First-principles data

ordered Sr0.5Ca0.5N2 [C2]
functional: r²SCAN
vibrational entropy (100 K): 17.4 J/(mol K)
vibrational entropy (200 K): 46.2 J/(mol K)
vibrational entropy (298 K): 68.4 J/(mol K)
vibrational entropy (600 K): 113.1 J/(mol K)
vibrational entropy (1000 K): 149.1 J/(mol K)

(O2)SnF5 [C2]
functional: r²SCAN+rVV10
vibrational entropy (50 K): 31.2 J/(mol K)
vibrational entropy (100 K): 81.6 J/(mol K)
vibrational entropy (200 K): 164.8 J/(mol K)
vibrational entropy (298 K): 226.4 J/(mol K)
vibrational entropy (600 K): 349.6 J/(mol K)
vibrational entropy (1000 K): 446.4 J/(mol K)

CaTiF5 [C2/c]
functional: r²SCAN+U
vibrational entropy (50 K): 14.7 J/(mol K)
vibrational entropy (100 K): 51.1 J/(mol K)
vibrational entropy (200 K): 121.1 J/(mol K)
vibrational entropy (298 K): 176.4 J/(mol K)
vibrational entropy (600 K): 287.0 J/(mol K)
vibrational entropy (1000 K): 373.8 J/(mol K)

fergusonite LuNbO4 [C2/c]
functional: r²SCAN
vibrational entropy (50 K): 7.8 J/(mol K)
vibrational entropy (100 K): 30.6 J/(mol K)
vibrational entropy (200 K): 78.6 J/(mol K)
vibrational entropy (298 K): 119.4 J/(mol K)
vibrational entropy (600 K): 208.2 J/(mol K)
vibrational entropy (1000 K): 280.8 J/(mol K)

MgTiW(PO4)3 [Cc]
functional: r²SCAN+U
vibrational entropy (50 K): 18 J/(mol K)
vibrational entropy (100 K): 70 J/(mol K)
vibrational entropy (200 K): 187 J/(mol K)
vibrational entropy (298 K): 292 J/(mol K)
vibrational entropy (600 K): 533 J/(mol K)
vibrational entropy (1000 K): 742 J/(mol K)

arsenic oxytrifluoride (AsOF3) [P1]
functional: r²SCAN+rVV10
vibrational entropy (50 K): 13.5 J/(mol K)
vibrational entropy (100 K): 35.0 J/(mol K)
vibrational entropy (200 K): 75.0 J/(mol K)
vibrational entropy (298 K): 108.5 J/(mol K)
vibrational entropy (600 K): 181.0 J/(mol K)
vibrational entropy (1000 K): 241.0 J/(mol K)

DyPdBi [F-43m]
functional: r²SCAN
vibrational entropy (50 K): 19.8 J/(mol K)
vibrational entropy (100 K): 54.9 J/(mol K)
vibrational entropy (200 K): 101.4 J/(mol K)
vibrational entropy (298 K): 130.2 J/(mol K)
vibrational entropy (600 K): 181.8 J/(mol K)
vibrational entropy (1000 K): 219.9 J/(mol K)

matlockite (lead chlorofluoride) (PbClF)
functional: r²SCAN
vibrational entropy (50 K): 19.8 J/(mol K)
vibrational entropy (100 K): 48.9 J/(mol K)
vibrational entropy (200 K): 91.5 J/(mol K)
vibrational entropy (298 K): 119.4 J/(mol K)
vibrational entropy (600 K): 170.4 J/(mol K)
vibrational entropy (1000 K): 208.5 J/(mol K)
measured: standard entropy 121.8 J/(mol K) (298 K)